Simulation summary

crystal  space group  theory  remark  ΔH$_f$ [eV/atom]
trigonal CrVZrN$_3$  P3m1  WC  doubtful: it includes the strain energy of another functional's geometry  -1.2
tetragonal La$_2$YAlN  P4/mmm  r2SCAN+rVV10  -  -0.9